First-principles data

## cubic rubidium orthovanadate (space group P-43m, cubic)
LAK results
formation energy from the elements: -2.31 eV per atom

## orthorhombic Ce2NaKS4 (space group Imma, orthorhombic)
r2SCAN+rVV10 results
formation energy from the elements: -2.09 eV per atom

## hexagonal GdCsTe2 (space group P63/mmc, hexagonal)
GGA-PBEsol results
formation energy from the elements: -1.40 eV per atom

## rhombohedral Sn3Ga2 (space group R-3c, rhombohedral)
r2SCAN meta-GGA results
formation energy from the elements: 0.21 eV per atom

## orthorhombic NiW3 (space group Ibam, orthorhombic)
r2SCAN meta-GGA results
formation energy from the elements: 0.02 eV per atom

## tetragonal Pt3RuSc4 (space group P4/mmm, tetragonal)
r2SCAN meta-GGA results
formation energy from the elements: -1.16 eV per atom

## triclinic Hf2PdO5 (space group P-1, triclinic)
r2SCAN meta-GGA results
formation energy from the elements: -2.94 eV per atom

## Sr2Ag3Zn4Sn (space group P-4m2)
r2SCAN meta-GGA results
formation energy from the elements: -0.26 eV per atom

## rhombohedral FeNbHf2 (space group R-3m, rhombohedral)
r2SCAN meta-GGA results
formation energy from the elements: -0.03 eV per atom

## hexagonal Mn6LiSi6 (space group P6/mmm, hexagonal)
r2SCAN meta-GGA results
formation energy from the elements: -0.25 eV per atom

## CsTi24Ta6Ga9C18O6 (space group P-62m)
r2SCAN meta-GGA results
formation energy from the elements: -1.21 eV per atom

## orthorhombic Pt2W (space group Immm, orthorhombic)
SevenNet-0 (machine-learned potential) results
formation energy from the elements: -0.39 eV per atom

## monoclinic VRa2Se4 (space group P21/m, monoclinic)
r2SCAN+rVV10 results
formation energy from the elements: -1.69 eV per atom

## orthorhombic AgRhMg4La2 (space group Amm2, orthorhombic)
r2SCAN meta-GGA results
formation energy from the elements: -0.36 eV per atom

## orthorhombic Co2FeGe2 (space group Pmma, orthorhombic)
GGA-PBEsol results
formation energy from the elements: -0.23 eV per atom

## monoclinic lithium titanium pyrophosphate (space group P21, monoclinic)
r2SCAN+U results
formation energy from the elements: -2.75 eV per atom